Computed values

BiInO4 [P2/c, monoclinic] was studied in r²SCAN + spin-orbit coupling (remark: The undoped crystal's own electrons and holes change the coefficient by 10 μV/K or more up to 10¹⁹ per cm³ at 300 K, up to 10²⁰ at 600 K and up to 10²¹ at 900 K, and the second set's often at heavier doping and lower temperature too. Those values, of which some even have their sign reversed, hang on the gap, and on giving electrons and holes the same relaxation time. r2SCAN usually makes a gap too narrow. HSE06 gives these bands a gap of 1.16 eV), where its undoped Seebeck coefficient (best conducting, 300 K) equals -305 μV/K, its undoped Seebeck coefficient (best conducting, 600 K) equals -166 μV/K, its undoped Seebeck coefficient (best conducting, 900 K) equals -138 μV/K, its undoped Seebeck coefficient (second, 300 K) equals -356 μV/K, its undoped Seebeck coefficient (second, 600 K) equals -178 μV/K and its undoped Seebeck coefficient (second, 900 K) equals -138 μV/K.

CeHfAsO6 [P312, trigonal] was studied in DFT-r2SCAN (remark: the magnetic order is undecided), where its net moment equals 0.11 μB/atom.

Within r²SCAN + spin-orbit coupling, Ti3GaC2 MAX phase (remark: The undoped crystal's own electrons and holes change the coefficient by 10 μV/K or more up to 10²¹ per cm³ at 300 K, up to 10²¹ at 600 K and up to 10²¹ at 900 K, and the second set's often at heavier doping and lower temperature too. Those values hang on the overlap, and on giving electrons and holes the same relaxation time. r2SCAN can close a real gap. HSE06 gives these bands no gap) is found to have a undoped Seebeck coefficient with scattering by density of states (300 K) of 14 μV/K, a undoped Seebeck coefficient with scattering by density of states (600 K) of 17 μV/K and a undoped Seebeck coefficient with scattering by density of states (900 K) of 18 μV/K.

In on Si's site in amorphous SiO2 (mean over sites, Fermi level at the valence band's top, against tetragonal In and Si) was studied in DFT-r2SCAN (remark: the same calculation in HSE06 failed its lab check; a learned potential made the glass), where its formation energy (charge 0) equals 7.49 eV, its formation energy (charge -1) equals 8.65 eV and its formation energy (charge -2) equals 15.40 eV.

Within r²SCAN + spin-orbit coupling, MgP2 [P43212] is found to have a undoped Seebeck coefficient with scattering by density of states (900 K) of -873 μV/K.

Within HSE06 + spin-orbit coupling, free holes in CuScW2O8 [P-1, triclinic] is found to have a highest power factor over relaxation time (300 K) of 7.0 ×10¹⁰ W/(m K² s), a highest power factor over relaxation time (600 K) of 13 ×10¹⁰ W/(m K² s) and a highest power factor over relaxation time (900 K) of 14 ×10¹⁰ W/(m K² s).

Within DFT-r2SCAN, Ga2Si2O7 [C2/m, monoclinic] is found to have a net moment of 0.00 μB/atom.

La2TaPt3Si4 [P-4m2] was studied in DFT-r2SCAN, where its plasma frequency equals 3.24 eV, its rms Fermi velocity equals 4.52 ×10⁵ m/s, its resistivity times mean free path equals 26.0 ×10⁻¹⁶ Ω m², its lowest plasma frequency equals 1.46 eV, its highest plasma frequency equals 3.83 eV and its resistivity times mean free path along best axis equals 19.7 ×10⁻¹⁶ Ω m².